Calculated properties

| formula | symmetry | method | energy loss at the strongest EEL peak by time-dependent density functional theory [eV] |
|---|---|---|---|
| Cu2CoSiS4 | I-42m | time-dependent LDA | 20.1 |
| CoSCl8 | I2_12_12_1, No. 24 | time-dependent LDA | 22.9 |
| lithium aluminium chloride (LiAlCl4) | P2/c, No. 13 | time-dependent LDA | 21.5 |
| BaSeCl6 | R-3m, No. 166 | time-dependent LDA | 23.5 |